{"formula": "SnPbCs2Cl6", "sg": "P4/m, tetragonal", "xc": "PET-OMAD-S+D3(BJ) (machine-learned potential)", "cell volume [Å³]": 323.9, "number of formula units Z": 1, "volume per atom [Å³]": 32.39}
{"formula": "V2Hf4CN", "sg": "P-3m1, trigonal", "xc": "hybrid DFT (HSE06)", "conventional cell volume [Å³]": 128.8, "number of atoms in the cell": 8, "volume per atom [Å³]": 16.10}